1. Mg2MnVO4 (space group P2/m): r2SCAN+U net magnetic moment 0.00 μB per formula unit
2. CsBeH3 (space group Pmmn): r2SCAN+rVV10 net moment per formula unit 0.00 μB